Calculated properties

* WTaC2 [P4/mmm]: r2SCAN meta-GGA cell volume (4 atoms) 42.93 Å³
* Au2Cu [P-3m1]: SevenNet-l3i5 (machine-learned potential) cell volume 49.05 Å³, number of formula units Z 1, volume per atom 16.35 Å³
* Sr3Mg4Si4 [Immm]: r2SCAN meta-GGA unit cell volume 522.7 Å³, number of formula units Z 2, volume per atom 23.76 Å³
* Zn3Pd2Zr [P6/mmm]: r2SCAN meta-GGA unit cell volume (6 atoms) 95.16 Å³
* As8SeS5 [C2/m]: rev-vdW-DF2 (remark: doubtful: it relaxed to a cell whose proportions differ from the given one's by over 8%) unit cell volume 592.7 Å³, number of formula units Z 2
* CuPt-ordered Ga2AsP [R3m]: r²SCAN+rVV10 cell volume V (hexagonal axes) 255.1 Å³, number of formula units Z 3
* AlAg2InO4 [P-3m1]: DFT-LDA unit cell volume (8 atoms) 99.64 Å³
* TiAl3-type Pt3V: r2SCAN meta-GGA unit-cell volume 117.8 Å³, number of formula units Z 2
* InZn2NO2 [Cmc21]: r2SCAN meta-GGA unit cell volume (Z = 4) 313.0 Å³, volume per atom 13.04 Å³
* GaSc2N3 [P-3m1]: PET-OMAD-S (machine-learned potential) unit cell volume 63.33 Å³, number of atoms in the cell 6
* RhPtCu4 [P4/mmm]: GGA-PBEsol unit cell volume 74.46 Å³, number of atoms in the cell 6
* In2IrBa [Cmcm]: r2SCAN meta-GGA volume of the unit cell (Z = 4) 420.9 Å³, volume per atom 26.31 Å³
* Cd3Pd2 [P-3m1]: GGA-PBEsol volume of the unit cell (5 atoms) 96.20 Å³
* CuPdLa2 [Amm2]: r2SCAN meta-GGA unit-cell volume (8 atoms) 204.0 Å³, volume per atom 25.49 Å³
* CoMgCuF6 [C2/c]: r²SCAN+U cell volume V 400.7 Å³, number of atoms in the cell 36
* ZnCa3 [Pm-3m]: r2SCAN meta-GGA cell volume 129.7 Å³, number of formula units Z 1, volume per atom 32.42 Å³